Simulation summary

Pd8Au2In (C2/m, #12) / DFT-r2SCAN / volume of the conventional unit cell (22 atoms) 346.3 Å³ / volume per atom 15.74 Å³
GeS2 (Pa-3, #205) / DFT-PBEsol / cell volume (12 atoms) 211.1 Å³
WC-type NbN / rSCAN / unit cell volume 21.51 Å³ / number of atoms in the cell 2
RbN3 (P4/mmm) / DFT-r2SCAN / unit cell volume (Z = 1) 77.92 Å³ / volume per atom 19.48 Å³
Ti7Te8 (P3m1, #156) / r2SCAN+rVV10 / volume of the unit cell (Z = 1) 347.2 Å³ / volume per atom 23.15 Å³
FeAl2O4 spinel / vdW-DF2 / volume of the unit cell (56 atoms) 574.6 Å³
Ta2WMo (Fm-3m) / DFT-r2SCAN / cell volume V 267.5 Å³ / number of formula units Z 4
Ti2S3Te (P3m1, #156) / rVV10 / volume of the conventional unit cell 129.5 Å³ / number of formula units Z 1
stannite-type Cu2MnSnS4 / PET-OMat-S (machine-learned potential) / cell volume (Z = 2) 329.3 Å³
Ag2AuCl3 (P-3m1, #164) / PET-OMAD-S (machine-learned potential) / cell volume (6 atoms) 121.2 Å³
SrYSe2F (P4/nmm, #129) / PET-MAD-S 1.6+D3(BJ) (machine-learned potential) / volume of the conventional unit cell 239.4 Å³ / number of formula units Z 2
CsKAgAuCl6 (F-43m, #216) / r2SCAN+rVV10 / unit cell volume 1044 Å³ / number of formula units Z 4
Sr2HfTiO6 (Fm-3m, #225) / MACE-MPA-0 (machine-learned potential) / unit cell volume 527.7 Å³ / number of atoms in the cell 40 / volume per atom 13.19 Å³
ZrTiSe4 (C2/m) / rVV10 / unit cell volume 291.6 Å³ / number of formula units Z 2
Ba2TaS4 (I4/mmm, #139) / r2SCAN+rVV10 / volume of the unit cell (14 atoms) 359.8 Å³
Ti3Mn3InP (Amm2) / PET-OMat-S (machine-learned potential) / volume of the unit cell 225.8 Å³ / number of formula units Z 2
rutile (TiO2) / SevenNet-0 (machine-learned potential) / conventional cell volume 64.21 Å³ / number of atoms in the cell 6
NbO2I (Pnma, #62) / r2SCAN+D3(BJ) / unit-cell volume (16 atoms) 308.8 Å³
SrCuBS3 (C2/m, #12) / DFT-r2SCAN / cell volume V (Z = 4) 511.0 Å³
Sc2Hf8Sn2N9 (P4/mmm, #123) / DFT-r2SCAN / volume of the unit cell 293.2 Å³ / number of formula units Z 1
Mg2CdWSe6 (Imm2) / DFT (LDA) / volume of the conventional unit cell (20 atoms) 575.3 Å³
HfTe6 (Cmcm, #63) / r2SCAN+D4 / cell volume V (28 atoms) 985.0 Å³
Li2HfO3 (C2/m, #12) / DFT-PBE / unit cell volume (Z = 4) 250.1 Å³
InAl2Ga3N6 (Pm, #6) / DFT-PBE / unit-cell volume 144.3 Å³ / number of atoms in the cell 12
LaNiSnSi (Cmcm, #63) / DFT-r2SCAN / unit cell volume 332.4 Å³ / number of formula units Z 4 / volume per atom 20.78 Å³
Cs3RbCa4As2Sb2 (I4mm, #107) / DFT-PBEsol / conventional cell volume 918.3 Å³ / number of formula units Z 2 / volume per atom 38.26 Å³
Ca3Al2O6 (P1, #1) / DFT-HSE06 / volume of the conventional unit cell (Z = 3) 456.7 Å³
BaCuSeF (P4/nmm, #129) / DFT (LDA) / unit cell volume (Z = 2) 151.1 Å³
cubic HfO2 (Fm-3m) / DFT-PBEsol / volume of the conventional unit cell 126.6 Å³ / number of formula units Z 4
BaTeF6 (R-3m, #166) / DFT-r2SCAN / unit-cell volume (hexagonal axes, Z = 3) 384.7 Å³
TaIrCu4 (F-43m, #216) / DFT-r2SCAN / volume of the conventional unit cell (24 atoms) 301.2 Å³
SrZn3Ga (I4mm, #107) / DFT-r2SCAN / volume of the unit cell (10 atoms) 200.7 Å³ / volume per atom 20.07 Å³